DFT results

monoclinic C14H8AsF8N3S (space group C2/c, #15) | r2SCAN+rVV10 | V_zz(As) 1.98 ×10²¹ V/m² | asymmetry parameter η of the As EFG tensor 0.10 | unsigned quadrupole coupling constant (QCC) of As 14.9 MHz | frequency of the uppermost As NQR line 7.45 MHz | V_zz(S) -17.2 ×10²¹ V/m² | asymmetry parameter η of the S EFG tensor 0.38
monoclinic PdPtTe4 (space group P2/m, #10) | r2SCAN+rVV10 | V_zz(Pd) 2.06 ×10²¹ V/m² | unsigned quadrupole coupling constant (QCC) of Pd 32.8 MHz | frequency of the uppermost Pd NQR line 9.78 MHz